Calculated properties

Task: estimate the r2SCAN result for sodium germanide (C2/c).
Answer: me* (DOS) 0.31 m₀, effective density of states in the conduction band at 300 K 4.2e+18 per cm³, energy separation to the next conduction band 0.16 eV, hole effective mass mp* 0.74 m₀, m*_DOS,h 2.9 m₀ and 300 K effective density of valence-band states NV 1.3e+20 per cm³